tetragonal GaPd4Ba2Sb3 (P-4m2, tetragonal) by MVS → near-Fermi-level density of states (DOS, window half-width ≈ 0.4 eV) 0.518 states/eV per atom
HfFe2Al (Fm-3m) by r²SCAN → near-Fermi-level density of states (DOS, window half-width ≈ 0.4 eV) 0.880 states/eV per atom, degree of spin polarisation around EF -77.08 %, largest local spin magnetic moment μ_spin 0.611 μ_B
TaNi4Cu (F-43m), Pd substituting for Ni, 1 in 16 by r²SCAN+rVV10 → near-Fermi-level density of states (DOS, window half-width ≈ 0.4 eV) 0.677 states/eV per atom
orthorhombic CoRb2S2 (Ibam, orthorhombic), point defect P(S), 25% P by GGA-PBEsol (remark: not the ground state) → near-Fermi-level density of states (DOS, window half-width ≈ 0.4 eV) 0.593 states/eV per atom, degree of spin polarisation around EF -9.27 %, total spin moment ms of the cell 2.95 μ_B, largest local spin magnetic moment μ_spin 1.024 μ_B
hexagonal CuNiSr2Sb2 (P-6m2, hexagonal) by GGA-PBEsol (remark: doubtful) → near-Fermi-level density of states (DOS, window half-width ≈ 0.4 eV) 0.434 states/eV per atom
Mg2Au9Zn (P4/mmm), neutral B interstitial, 24-atom cell by HSE → near-Fermi-level density of states (DOS, window half-width ≈ 0.4 eV) 0.240 states/eV per atom
orthorhombic NiCoHf2 (Amm2, orthorhombic) by OFR2 → near-Fermi-level density of states (DOS, window half-width ≈ 0.4 eV) 0.754 states/eV per atom
Y4AlCl5 (P-1), neutral Cl vacancy (site 3 of 3), 30-atom cell by GGA-PBEsol → near-Fermi-level density of states (DOS, window half-width ≈ 0.4 eV) 0.432 states/eV per atom
trigonal Si3GeSn2 (P3m1, trigonal) by optB86b-vdW → near-Fermi-level density of states (DOS, window half-width ≈ 0.4 eV) 0.188 states/eV per atom
tetragonal CoRh5 (P4/mmm, tetragonal) by BLYP+SOC → near-Fermi-level density of states (DOS, window half-width ≈ 0.4 eV) 1.413 states/eV per atom, largest local spin magnetic moment μ_spin 1.431 μ_B, maximum absolute local orbital moment 0.071 μ_B
orthorhombic Al3Ga4CuLa2 (C222, orthorhombic) by GGA-PBEsol → near-Fermi-level density of states (DOS, window half-width ≈ 0.4 eV) 0.317 states/eV per atom
rhombohedral FeNb3Ti2 (R-3m, rhombohedral) by GGA-PBEsol → near-Fermi-level density of states (DOS, window half-width ≈ 0.4 eV) 0.921 states/eV per atom, modulus of rigidity (Hill average) 55.72 GPa, Young's modulus (Voigt–Reuss–Hill average) 150.5 GPa, elastic constant C11 233.6 GPa, elastic constant C12 117.4 GPa, elastic constant C13 143.1 GPa
α-W by r²SCAN → near-Fermi-level density of states (DOS, window half-width ≈ 0.4 eV) 0.426 states/eV per atom, modulus of rigidity (Hill average) 160.3 GPa, Young's modulus (Voigt–Reuss–Hill average) 412.3 GPa, elastic constant C11 552.5 GPa, elastic constant C12 205.0 GPa, elastic constant C44 151.9 GPa [experimental value: shear modulus 157 GPa (polycrystal, 298 K, typical value, isotropic), Young's modulus 407 GPa (bcc, 298 K), C11 515 GPa (single crystal), C12 198 GPa (bcc), C44 160.8 GPa (bcc, 298 K)]
rhombohedral Al10NiMo (R-3, rhombohedral), point defect Fe(Ni), 1 in 4 by vdW-DF → near-Fermi-level density of states (DOS, window half-width ≈ 0.4 eV) 0.488 states/eV per atom
tetragonal Cu2V3 (I4/mmm, tetragonal), point defect Ni(Cu), 1 in 10 by HISS → near-Fermi-level density of states (DOS, window half-width ≈ 0.4 eV) 0.490 states/eV per atom
orthorhombic PbSn2Nb2TiZr3 (Amm2, orthorhombic) by LDA → near-Fermi-level density of states (DOS, window half-width ≈ 0.4 eV) 0.955 states/eV per atom
orthorhombic NbMoS2Se2 (Amm2, orthorhombic) by HSE03 → near-Fermi-level density of states (DOS, window half-width ≈ 0.4 eV) 0.423 states/eV per atom
monoclinic CoMoNb (Cm, monoclinic), at 7.5 GPa by r²SCAN → near-Fermi-level density of states (DOS, window half-width ≈ 0.4 eV) 0.946 states/eV per atom
Ta2Ru3 (Fmmm) by LDA → near-Fermi-level density of states (DOS, window half-width ≈ 0.4 eV) 0.686 states/eV per atom
hexagonal InCuAg (P-6m2, hexagonal), at 6 GPa by r²SCAN → near-Fermi-level density of states (DOS, window half-width ≈ 0.4 eV) 0.205 states/eV per atom
cubic GaAgPtMg (F-43m, cubic) by HSE (remark: doubtful) → near-Fermi-level density of states (DOS, window half-width ≈ 0.4 eV) 0.278 states/eV per atom
Ta3Sn (Pm-3n) by r²SCAN → near-Fermi-level density of states (DOS, window half-width ≈ 0.4 eV) 0.958 states/eV per atom
orthorhombic Ag3Sr5 (Fmmm, orthorhombic), point defect Ba(Sr) (4-fold site), 1 in 20 by r²SCAN → near-Fermi-level density of states (DOS, window half-width ≈ 0.4 eV) 0.691 states/eV per atom
tetragonal Ni4VNb3 (I4mm, tetragonal) by GGA-PBEsol → near-Fermi-level density of states (DOS, window half-width ≈ 0.4 eV) 0.804 states/eV per atom, modulus of rigidity (Hill average) 52.32 GPa, Young's modulus (Voigt–Reuss–Hill average) 145.0 GPa, ω_max(Γ) of the simulation cell 266.8 cm⁻¹, energy of mixing ΔE_mix (reference states: NbNi and VNi, both in space group P4/nmm) 22.23 meV per atom, isotropic Poisson ratio (VRH) 0.386